Simulation summary

## BaHf(PO4)2 in C2/m
r2SCAN meta-GGA results
crystallographic density Dx: 4.69 g/cm³
decomposition energy ΔEd (compound minus competing phases): -15 meV per atom
cohesive energy per atom: 6.26 eV/atom

## NaLa2Cu2Br2 in P-6m2
r2SCAN meta-GGA results
crystallographic density Dx: 5.23 g/cm³
decomposition energy ΔEd (compound minus competing phases): 26 meV per atom
cohesive energy per atom: 3.82 eV/atom
density of states at the Fermi level: 0.43 per eV per atom

## Li2Ba3HfSi3 in Pmmn
r²SCAN+rVV10 results
crystallographic density Dx: 4.59 g/cm³
decomposition energy ΔEd (compound minus competing phases): 47 meV per atom
cohesive energy per atom: 3.91 eV/atom
density of states at the Fermi level: 0.05 per eV per atom

## GdPdAs in P6₃mc, hexagonal
r2SCAN meta-GGA results
crystallographic density Dx: 9.20 g/cm³
decomposition energy ΔEd (compound minus competing phases): -8 meV per atom
cohesive energy per atom: 4.93 eV/atom
density of states at the Fermi level: 0.17 per eV per atom